Computed values

formula	space group	theory	result
tribarium tungstate (Ba₃WO₆)	P2₁/c, no. 14	r2SCANh	volume of the unit cell (20 atoms) 337.4 Å³; volume per atom 16.87 Å³
BeZn₃S₄	P4̄3m, no. 215	PET-OMat-S (machine-learned potential)	volume of the unit cell 149.1 Å³; number of formula units Z 1